HSE06 predicts that Cr2 In1 O8 Sc1 (P3̄m1) has a cell volume (12 atoms) of 200.7 Å³ and a volume per atom of 16.73 Å³.

r2SCAN+rVV10 predicts that Dy2 Na3 Se6 Sm1 (C2/m) has a volume of the conventional unit cell (24 atoms) of 609.1 Å³ and a volume per atom of 25.38 Å³.

PET-OMAD-S (machine-learned potential) gives C3 Hf2 Nb4 (C2/m) a unit cell volume of 261.4 Å³ and a number of formula units Z of 2.

HSE06+D3 gives Cu2 S4 Si1 Sr1 (I4̄2m) a cell volume of 301.8 Å³, a number of atoms in the cell of 16 and a volume per atom of 18.86 Å³.

r2SCAN gives Ge1 Pd1 Ti6 (Pm3̄) a unit cell volume of 127.8 Å³ and a number of atoms in the cell of 8.

r2SCAN predicts that Ga2 O5 Si1 (Pnnm) has a volume of the unit cell of 372.2 Å³, a number of atoms in the cell of 32 and a volume per atom of 11.63 Å³.

r2SCAN+U predicts that 2H delafossite CuFeO₂ has a conventional cell volume of 91.68 Å³, a number of atoms in the cell of 8 and a volume per atom of 11.46 Å³.

PBEsol predicts that YSiO (P4/nmm) has a unit cell volume (6 atoms) of 104.8 Å³.

r2SCAN+rVV10 predicts that Co4 Ni1 Ti1 (F4̄3m) (remark: doubtful) has a cell volume V (24 atoms) of 280.3 Å³.

r2SCAN+rVV10 gives O1 S1 Sn1 (P3̄) a conventional cell volume (72 atoms) of 1326 Å³.

TM gives V8Al (Immm) a unit-cell volume (18 atoms) of 243.7 Å³ and a volume per atom of 13.54 Å³.

r2SCAN gives Nb1 Se3 Sr1 (Pm3̄m) a cell volume (Z = 1) of 131.3 Å³.

PBE predicts that Fe8CN (Fm-3m) has a unit cell volume (40 atoms) of 431.9 Å³.

PET-MAD-S 1.6 (machine-learned potential) predicts that Sr2Ca4TeSe2S3 (C2) has a cell volume V of 651.8 Å³ and a number of atoms in the cell of 24.

r2SCAN predicts that lapieite (CuNiSbS₃) has a unit-cell volume of 449.0 Å³ and a number of atoms in the cell of 24.

r2SCAN gives Fe1 Ta6 V1 (I4/mmm) a conventional cell volume (Z = 2) of 262.5 Å³.